Computed values

Calculations on TiPd2 (I4/mmm) with r2SCAN meta-GGA yield a total spin moment of 0.00 μB per formula unit. Calculations on MnTcO4 (Cmmm, No. 65) with r2SCAN meta-GGA yield a total spin moment of 0.00 μB per formula unit. With r2SCAN+U, we obtain for BaSr4Mo5O15 (P4/mmm, No. 123) a total spin moment of 0.00 μB per formula unit. With r2SCAN meta-GGA, we obtain for YZr3N4 (P63/mmc, No. 194) a total spin moment of 0.00 μB per formula unit. Calculations on NiIr8 (I4/mmm, No. 139) with r2SCAN meta-GGA yield a total spin moment of 0.00 μB per formula unit. With HSEsol, we obtain for BeSnSb2 (I-42d, No. 122) a total spin moment of 0.00 μB per formula unit. With HSE06 hybrid DFT, we obtain for MnCo3 (R-3m) a total spin moment of 10.00 μB per formula unit. With r2SCAN meta-GGA, we obtain for Y2Th2Cr8Al5GeC6 (Amm2, No. 38) (remark: the magnetic order is undecided) a total spin moment of 0.37 μB per formula unit. Calculations on L12 Mn3Ir (Pm-3m, No. 221) with AM05 yield a total spin moment of 1.0 μB per formula unit. With DFT (PBEsol), we obtain for Sr3LaO4 (Pm-3m) a total spin moment of 0.00 μB per formula unit. With r2SCAN meta-GGA, we obtain for Zn2Ni12CuAg (Cmmm, No. 65) (remark: another spin order may be lower) a total spin moment of 6.46 μB per formula unit. With r2SCAN meta-GGA, we obtain for NaIO4 (Pnc2, No. 30) a total spin moment of 0.00 μB per formula unit. With optB86b-vdW, we obtain for Ge2As2Te5 (P-3m1) a total spin moment of 0.00 μB per formula unit. Calculations on CeFe2Al10 (Cmcm) with r2SCAN meta-GGA yield a total spin moment of 0.00 μB per formula unit. With r2SCAN+rVV10, we obtain for K3Bi2InS6 (P-3m1, No. 164) a total spin moment of 0.00 μB per formula unit. With r2SCAN meta-GGA, we obtain for La3Co3Zn (Cmcm, No. 63) a total spin moment of 0.00 μB per formula unit. Calculations on CoSi2Bi (P21/m, No. 11) with r2SCAN+rVV10 yield a total spin moment of 0.00 μB per formula unit. With PBEsol+SOC, we obtain for FeTi2Ga2 (P4/mbm) (remark: another spin order may be lower) a total spin moment of 0.84 μB per formula unit. Calculations on ferroelectric orthorhombic HfO2 with DFT (PBE) yield a total spin moment of 0.00 μB per formula unit. Calculations on PbMg40Zn7N32 (Imm2, No. 44) with r2SCANh yield a total spin moment of 0.00 μB per formula unit. Calculations on CoNiHg2 (P4/mmm, No. 123) with DFT-LDA (remark: not the ground state; doubtful: it relaxed to a cell whose proportions differ from the given one's by over 8%) yield a total spin moment of 0.00 μB per formula unit. Calculations on NaZnAl2N3 (Pnnm, No. 58) with r2SCAN meta-GGA yield a total spin moment of 0.00 μB per formula unit. Calculations on LiIn2NbO6 (R3) with r2SCAN+rVV10 yield a total spin moment of 0.00 μB per formula unit. Calculations on MgAs2O6 (P-31m, No. 162) with r2SCAN+rVV10 yield a total spin moment of 0.00 μB per formula unit.